TaZrP (P-62m)
functional: HSE06
volume of the conventional unit cell (9 atoms): 150.5 Å³
volume per atom: 16.72 Å³

Mg3In4 (R-3)
functional: r²SCAN+rVV10
volume of the conventional unit cell (hexagonal axes, Z = 6): 973.6 Å³
volume per atom: 23.18 Å³

SnGe5SSe5 (Pm)
functional: PET-OMAD-S (machine-learned potential)
volume of the conventional unit cell: 268.6 Å³
number of formula units Z: 1
volume per atom: 22.38 Å³

Ag2NbS8P2 (Pnma)
functional: rVV10
volume of the conventional unit cell: 2263 Å³
number of formula units Z: 8

ordered Cd0.75Hg0.25Te (Pmm2)
functional: r²SCAN
volume of the conventional unit cell (8 atoms): 282.5 Å³

Hf5Te4 (I4/m)
functional: r²SCAN
volume of the conventional unit cell: 436.0 Å³
number of formula units Z: 2

Al3Y2 (Cmce)
functional: r²SCAN
volume of the conventional unit cell: 455.0 Å³
number of formula units Z: 4

Li6MgPb2 (P-3m1)
functional: r²SCAN
volume of the conventional unit cell: 168.7 Å³
number of formula units Z: 1
volume per atom: 18.74 Å³

GaCoRuZr (F-43m)
functional: LDA
volume of the conventional unit cell: 223.8 Å³
number of atoms in the cell: 16

W3Si2 (P4/mbm)
functional: r²SCAN+SOC
volume of the conventional unit cell (10 atoms): 142.7 Å³

In2HgSeTe3 (P1)
functional: r²SCAN
volume of the conventional unit cell (7 atoms): 242.3 Å³

B2 MgLa (Pm-3m)
functional: r²SCAN0
volume of the conventional unit cell (2 atoms): 63.48 Å³

HfCdN2 (R-3m)
functional: LDA
volume of the conventional unit cell (hexagonal axes, Z = 3): 171.8 Å³

Tl3MgCa2 (P4/mmm)
functional: PBEsol
volume of the conventional unit cell (6 atoms): 157.4 Å³

tetragonal zirconia
functional: PBE
volume of the conventional unit cell: 68.71 Å³
number of atoms in the cell: 6
volume per atom: 11.45 Å³

Nb2Ti4C3N3 (Pm)
functional: SevenNet-l3i5 (machine-learned potential)
volume of the conventional unit cell: 124.6 Å³
number of formula units Z: 1
volume per atom: 10.39 Å³

Au (Fm-3m)
functional: MS2
volume of the conventional unit cell (4 atoms): 67.66 Å³

W5Ti4 (I4/mmm)
functional: EAM (force field)
volume of the conventional unit cell: 299.1 Å³
number of formula units Z: 2

AlGaSb2 (I-42d)
functional: PBEsol
volume of the conventional unit cell: 461.8 Å³
number of formula units Z: 4

CdSr2H6 (I4/mmm)
functional: MS2
volume of the conventional unit cell (18 atoms): 232.1 Å³

InPd2Eu2 (C2/c)
functional: PBE+U
volume of the conventional unit cell (Z = 4): 511.2 Å³

SnZnTe2 (R-3m)
functional: PBEsol
volume of the conventional unit cell (hexagonal axes, Z = 3): 317.7 Å³

ordered In0.5Al0.5Sb0.25As0.75 (Cmmm)
functional: PBEsol
volume of the conventional unit cell (16 atoms): 347.4 Å³

LiLuHg2 (Fm-3m)
functional: r²SCAN
volume of the conventional unit cell (Z = 4): 334.9 Å³